Calculated properties

Formula; Symmetry; Method; Unscreened plasma energy of free electrons [eV]; Least unscreened plasma energy over polarisations [eV]; Lowest plasmon [eV]; Plasmonic quality −ε1/ε2 at 633 nm; Sunlight absorbed by an opaque piece [%]; Daylight through a 10 nm film [%]
tetragonal ZnPdSc2; P4/mmm; DFT (r2SCAN); 5.09; 4.92; 12.67; 0.36; 42; 44